DFT results

Sc2Pd (Pnma) | r2SCAN | DOS at the Fermi level 1.07 per eV per atom
Sc6GeP2S3 (C2/m) | r2SCAN | DOS at the Fermi level 0.29 per eV per atom
Sr2RhAu3Sn4 (P-4m2) | r2SCAN | DOS at the Fermi level 0.50 per eV per atom
NiRuAs (F-43m) | r2SCAN | DOS at the Fermi level 0.47 per eV per atom
Y6As2P3Te (C2/m) | r2SCAN | DOS at the Fermi level 0.17 per eV per atom
Ag3AlSn (P21/m) | r2SCAN | DOS at the Fermi level 0.32 per eV per atom
Hg2Ga2I7 (P1) | r²SCAN+rVV10 | DOS at the Fermi level 0.22 per eV per atom
Cs4RbCa3Br12 (Im-3m) | r²SCAN+rVV10 | DOS at the Fermi level 0.77 per eV per atom